{"formula": "Ta₂VIr", "sg": "Fm3̄m", "xc": "DFT-r2SCAN", "total spin moment [μB per formula unit]": 0.00}
{"formula": "AgCrTe₂", "sg": "R3̄m", "xc": "MS1", "remark": "other calculations of this phase find no net moment", "total magnetic moment [μB/formula unit]": 3.00}
{"formula": "HfZnP", "sg": "P4/nmm", "xc": "r2SCAN+rVV10", "M_tot per f.u. [Bohr magnetons]": 0.00}
{"formula": "Sc₅NiIn₂", "sg": "Pbam", "xc": "DFT-r2SCAN", "total magnetic moment per formula unit [μB]": 0.00}
{"formula": "RhCo", "sg": "R3̄m", "xc": "DFT-PBE", "remark": "another spin order may be lower", "net moment per formula unit [μB]": 2.41}
{"formula": "Nb₃CuC₂S₂", "sg": "P3m1", "xc": "DFT-r2SCAN", "net moment [μB/formula unit]": 0.00}
{"formula": "FeB-type MnB", "sg": "Pnma", "xc": "rVV10", "M_tot [μB per formula unit]": 1.7}
{"formula": "Lu₂MnPtO₆", "sg": "P2₁/c", "xc": "PBE+U", "magnetic moment [μB per formula unit]": 0.00}
{"formula": "KCoO₂", "sg": "P4/nmm", "xc": "DFT-r2SCAN", "total spin moment [μB per formula unit]": 0.00}
{"formula": "In₄PH₄I₅", "sg": "P4̄", "xc": "r2SCAN+rVV10", "total magnetic moment [μB/formula unit]": 0.00}
{"formula": "LiTcRu₂Si₂", "sg": "I4/mmm", "xc": "DFT-r2SCAN", "net magnetic moment [μB/formula unit]": 1.04}
{"formula": "Hf₂TiNbGa₂", "sg": "P4̄m2", "xc": "DFT-r2SCAN", "magnetic moment [μB/formula unit]": 0.00}